Simulation summary

Q: What does GGA-PBEsol give for Ca2AuP (Fm-3m)?
A: The minimum optical phonon frequency ω_min at the Γ point (imaginary modes negative) is 81.22 cm-1, the direction-averaged CLTE at room temperature is 16.67 ppm/°C, the Grüneisen γ(300 K) is 1.667, the constant-pressure heat capacity at room temperature is 97.88 J/(mol K) and the S(298.15 K) is 157.96 J/(mol K).